Simulation summary

Formula  Space group  Method  Result
In₃AlP₃As  Cm  DFT-PBE  unit-cell volume 410.9 Å³; number of atoms in the cell 16
Zr₂PtSi₂Ge  Pmn2₁  DFT-r2SCAN  unit-cell volume (12 atoms) 200.6 Å³; volume per atom 16.72 Å³